Compound  Symmetry  Method  Dominant Raman mode frequency [1/cm]  Strongest Raman peak area as % of total spectral area  Raman efficiency (strongest line) [×10⁻⁹ per cm per sr]  Raman scattering efficiency integrated over the whole spectrum [×10⁻⁹ per cm per sr]  Mean optical dielectric constant
trigonal Bi$_4$As$_2$S$_3$  P$\bar{3}$m1, trigonal  r2SCAN+rVV10 and r2SCAN  125  50  210000  410000  25.69
orthorhombic disilver trioxide  Fdd2, orthorhombic  r²SCAN  352  34  14000  41000  11.37
triclinic C$_4$H$_{12}$BKO$_{12}$Sr  P1, triclinic  r2SCAN+rVV10 and r2SCAN  3357  8  22  290  2.43
orthorhombic BeCd$_3$O$_4$  Pmn2$_1$, orthorhombic  r²SCAN  597  20  390  1900  4.94
anti-Ruddlesden–Popper Bi$_2$Ca$_4$O  -  r2SCAN+rVV10 and r2SCAN  163  49  1200  2500  8.69
tetragonal Cr$_2$AgYO$_8$  I$\bar{4}$, tetragonal  r²SCAN  880  38  4500  12000  5.70
monoclinic caesium magnesium phosphate  P2$_1$/c, monoclinic  r²SCAN  1006  28  18  63  2.40
rhombohedral Ag$_3$YTe$_3$  R$\bar{3}$, rhombohedral  r2SCAN+rVV10 and r2SCAN  53  27  4100  15000  10.12